| crystal | symmetry | theory | result |
|---|---|---|---|
| antiperovskite Ba₃SnO | Pm3̄m, no. 221 | r2SCAN+rVV10 | interband ε_2 at 0.5 eV 13; interband ε_2 at 0.75 eV 12; interband ε_2 at 1 eV 11; interband ε_2 at 1.25 eV 10; interband ε_2 at 1.5 eV 10; interband ε_2 at 2 eV 12 |
| Ge2 In3 Ir1 Mg3 | P6̄2m, no. 189 | r2SCAN | interband ε_2 at 0.5 eV 6.1; interband ε_2 at 0.75 eV 12; interband ε_2 at 1 eV 14; interband ε_2 at 1.25 eV 22; interband ε_2 at 1.5 eV 27; interband ε_2 at 2 eV 29 |
| Co1 Cu1 Pd1 S4 | Imma, no. 74 | r2SCAN | interband ε_2 at 3 eV 13; interband ε_2 at 5 eV 5.0 |
| Ca3 Cu1 Mg1 | P2₁/m, no. 11 | r2SCAN | interband ε_2 at 3 eV 2.4; interband ε_2 at 5 eV 2.9 |
| Mg3Zn2Ga | Cmmm | r2SCAN | interband ε_2 at 3 eV 12; interband ε_2 at 5 eV 1.5 |
| B2 N1 Rh2 Sr1 | I4/mmm, no. 139 | r2SCAN | interband ε_2 at 0.5 eV 3.3; interband ε_2 at 0.75 eV 9.6; interband ε_2 at 1 eV 14; interband ε_2 at 1.25 eV 13; interband ε_2 at 1.5 eV 16; interband ε_2 at 2 eV 14 |
| Co2 Mn1 Ti1 | P4/mmm, no. 123 | r2SCAN | interband ε_2 at 0.5 eV 18; interband ε_2 at 0.75 eV 29; interband ε_2 at 1 eV 27; interband ε_2 at 1.25 eV 19; interband ε_2 at 1.5 eV 18; interband ε_2 at 2 eV 27 |
| bcc Nd | Im-3m | r2SCAN | interband ε_2 at 0.5 eV 83; interband ε_2 at 0.75 eV 62; interband ε_2 at 1 eV 25; interband ε_2 at 1.25 eV 19; interband ε_2 at 1.5 eV 16; interband ε_2 at 2 eV 14 |
| Mo4 Rh5 Zn1 | P4/mmm, no. 123 | r2SCAN | interband ε_2 at 0.5 eV 52; interband ε_2 at 0.75 eV 34; interband ε_2 at 1 eV 41; interband ε_2 at 1.25 eV 45; interband ε_2 at 1.5 eV 49; interband ε_2 at 2 eV 41 |
| Cu1 Mn4 S8 | F4̄3m, no. 216 | r2SCAN | interband ε_2 at 3 eV 10; interband ε_2 at 5 eV 6.3 |
| Ba1 Ga1 Sn1 | P6̄m2, no. 187 | r2SCAN | interband ε_2 at 0.5 eV 0.20; interband ε_2 at 0.75 eV 11; interband ε_2 at 1 eV 16; interband ε_2 at 1.25 eV 10; interband ε_2 at 1.5 eV 11; interband ε_2 at 2 eV 19 |
| Ca1 P1 Sb2 | P4mm, no. 99 | r2SCAN+rVV10 | interband ε_2 at 0.5 eV 16; interband ε_2 at 0.75 eV 11; interband ε_2 at 1 eV 12; interband ε_2 at 1.25 eV 7.3; interband ε_2 at 1.5 eV 6.2; interband ε_2 at 2 eV 6.9 |